DFT results

Ni2Pt2PdMn (P2/m) by PET-OMat-S (machine-learned potential) -> unit cell volume (Z = 1) 82.29 Å³
BeNbSi (P63/mmc) by r2SCAN meta-GGA -> unit cell volume 77.34 Å³, number of formula units Z 2
orthorhombic TaLaO4 by SevenNet-0 (machine-learned potential) -> unit cell volume 337.8 Å³, number of atoms in the cell 24
SnS (P21/m) by rVV10 -> conventional cell volume 102.4 Å³, number of formula units Z 2
SnZr2GeSi2N8 (Pm) by MACE-MPA-0 (machine-learned potential) -> unit-cell volume 196.2 Å³, number of formula units Z 1
Ni3In2 (R-3m) by DFT (PBE) -> cell volume (hexagonal axes) 469.5 Å³, number of atoms in the cell 30
Cu3CS4 (I-42m) by BEEF-vdW -> unit cell volume 257.3 Å³, number of atoms in the cell 16
K2BaCdBiSb (I212121) by SevenNet-l3i5 (machine-learned potential) -> unit-cell volume (24 atoms) 972.9 Å³, volume per atom 40.54 Å³
Zn2MgTe3 (Imm2) by r2SCAN meta-GGA -> conventional cell volume (12 atoms) 363.2 Å³
TiNa2TeO6 (P-31c) by r2SCAN meta-GGA -> unit cell volume 249.2 Å³, number of atoms in the cell 20
TaCsSb2O8 (C2/m) by r2SCAN meta-GGA -> volume of the unit cell 469.0 Å³, number of atoms in the cell 24
Sn2AgNi2Pd (Cmmm) by rMS-RPBEl -> unit cell volume (Z = 2) 214.0 Å³, volume per atom 17.83 Å³
Al8Co2MgCa (Cmmm) by DFT-LDA -> unit cell volume 405.5 Å³, number of formula units Z 2
Al4Ni5W (P4/mmm) by DFT (PBEsol) -> cell volume (10 atoms) 119.2 Å³
NbOCl2 (C2/m) by SCAN+rVV10 -> unit cell volume (Z = 4) 319.3 Å³
ZnMg3O4 (Pmn21) by r2SCAN meta-GGA -> cell volume 188.8 Å³, number of formula units Z 2